First-principles data

NiPu [Cmcm, orthorhombic]
functional: r2SCAN
total spin moment: 5.5 μB/formula unit

2H-gallium(II) sulfide
functional: optB86b-vdW
total spin moment: 0.00 μB/formula unit

HfMg3O5 [P2_1/c, monoclinic]
functional: r2SCAN
total spin moment: 0.00 μB/formula unit

SnCu2TlCl8 [P-1, triclinic]
functional: r²SCAN+rVV10
total spin moment: 0.00 μB/formula unit

SnZn16Cd8Mg7Te32 [P-42m, tetragonal]
functional: HSEsol
total spin moment: 0.00 μB/formula unit

InMn [P6/mmm, hexagonal]
functional: HSE06
remark: another spin order may be lower
total spin moment: 4.00 μB/formula unit

C14 YOs2 [P63/mmc]
functional: revTPSS
total spin moment: 0.00 μB/formula unit

Bi2Ba5O2 [C2/m, monoclinic]
functional: r²SCAN+rVV10
total spin moment: 0.00 μB/formula unit

ZnGaAl [P3m1]
functional: PBEsol
total spin moment: 0.00 μB/formula unit

α-Ti3Na2Cl8
functional: LDA
total spin moment: 6.05 μB/formula unit

Os4Lu3Si13 [Pm-3n, cubic]
functional: r2SCAN
total spin moment: 0.00 μB/formula unit

FeAg3Cl6 [R-3, rhombohedral]
functional: r²SCAN+rVV10
total spin moment: 0.00 μB/formula unit

Fe3Pt [P2/m, monoclinic]
functional: optB88-vdW
remark: another spin order may be lower
total spin moment: 8.59 μB/formula unit

2H-tungsten telluride [P6_3/mmc, hexagonal]
functional: r²SCAN+rVV10
total spin moment: 0.00 μB/formula unit

Zr3HfSr2Ba2O12 [P2_1/c, monoclinic]
functional: r2SCAN
total spin moment: 0.00 μB/formula unit

Ag17Cu23 [P1, triclinic]
functional: r2SCAN
total spin moment: 0.00 μB/formula unit

BiKSe2 [R-3m, rhombohedral]
functional: r²SCAN+rVV10
total spin moment: 0.00 μB/formula unit

C4N6 [Cmce]
functional: HSE06
total spin moment: 0.00 μB/formula unit

Hf5BN3 [P3m1, trigonal]
functional: PBEsol
total spin moment: 0.00 μB/formula unit

SiH2 [Pnma, orthorhombic]
functional: r²SCAN+rVV10
total spin moment: 0.00 μB/formula unit

ZnK4As2 [R-3m, rhombohedral]
functional: HSE06+D3
total spin moment: 0.00 μB/formula unit

Sn3InY2 [Amm2, orthorhombic]
functional: r2SCAN
total spin moment: 0.00 μB/formula unit

Th2Ca2Ge3 [I2_13, cubic]
functional: r2SCAN
total spin moment: 0.00 μB/formula unit

VZr2Te6 [C2/m, monoclinic]
functional: HSE06+D3(BJ)
remark: other calculations of this phase find no net moment
total spin moment: 1.77 μB/formula unit